DFT results

With rev-vdW-DF2, we obtain for CrTaTe4 (chromium tantalum telluride) (space group #187) (remark: doubtful: the cells may be in different spin or electronic states, so their differences needn't come from the stated change) a cell volume (Z = 1) of 157.2 Å³. Calculations on Li2MnO2 (lithium manganese oxide) (space group #71) with DFT-r2SCAN yield a cell volume (Z = 2) of 97.60 Å³. With optB88-vdW, we obtain for NiAs-type IrSn (space group P63/mmc) a cell volume (4 atoms) of 79.74 Å³ and a volume per atom of 19.94 Å³. With SevenNet-l3i5 (machine-learned potential), we obtain for intermetallic Cr3Fe3Ir2 (space group #187) a cell volume of 97.29 Å³, a number of atoms in the cell of 8 and a volume per atom of 12.16 Å³. Calculations on CaCo2O2(PO4)2 (space group Fddd) with r2SCAN+U yield a cell volume (Z = 8) of 1272 Å³. With r2SCAN+D4, we obtain for CsK2Br3 (cesium potassium bromide) (space group #139) a cell volume of 486.8 Å³ and a number of atoms in the cell of 12. Calculations on Al4PAs3 (space group #115) with DFT-PBEsol yield a cell volume (8 atoms) of 178.2 Å³ and a volume per atom of 22.28 Å³. Calculations on ZrSi3Ge4 (space group P3m1) with DFT-PBE yield a cell volume (8 atoms) of 189.7 Å³ and a volume per atom of 23.71 Å³. With MACE-MPA-0 (machine-learned potential), we obtain for GaAlAs2 (gallium aluminum arsenide) (space group #156) a cell volume (4 atoms) of 94.54 Å³. Calculations on intermetallic HfCuGa2 (space group #63) with r2SCAN+D3(BJ) yield a cell volume (16 atoms) of 246.0 Å³ and a volume per atom of 15.38 Å³. With DFT-PBEsol, we obtain for intermetallic HfNbMo2 (space group #6) a cell volume (4 atoms) of 67.98 Å³. With DFT-r2SCAN, we obtain for indium monoselenide (space group #166) a cell volume (hexagonal axes) of 405.5 Å³ and a number of atoms in the cell of 12.